InP; HSE06; calculated least direct gap: 1.36 eV; vs experimental value: band gap = 1.41 eV
amorphous Ga–Si–Te (21 at.% Ga, 49 at.% Si and 30 at.% Te); r2SCAN with HSE06's shift (remark: a learned potential made the glass); refractive index at 1550 nm: 3.898
Ca2CuO2Br (space group R-3m); r2SCAN shifted to the HSE06 gap; onset of direct absorption at 1 per μm: 4.30 eV; calculated onset above band gap: 0.11 eV; onset of direct absorption at 10 per μm: 4.39 eV; direct absorption at 589 nm: 0.00 per μm; efficiency of an ideal solar cell 0.5 μm thick by direct absorption: 0.0 %
amorphous La2Hf2O7, Ge on Hf's site, mean over sites; HSE06 (remark: this method missed its lab check; a learned potential made the glass); vertical level above valence band (charge -2 to -1): 1.07 eV; vertical level below conduction band (charge -2 to -1): 4.26 eV
La₂NiPtGa₄Al₈ (space group I4/mmm); PBEsol (remark: without LO-TO splitting); top optical phonon: 369 cm-1
BaTi2O5 (space group C2); r2SCAN; largest shear thickness coupling k2: 2.3 %; largest clamped film e31f: 0.66 C/m²; largest harvesting figure: 1.7 GPa
BaSrMgSb₂ (space group Cmc2₁); rev-vdW-DF2; mean electron mass: 0.29 m_e
Ta₂Nb₄As₃P₃ (space group Imm2); LDA; density of states within about 0.4 eV of the Fermi level: 0.259 states/eV per atom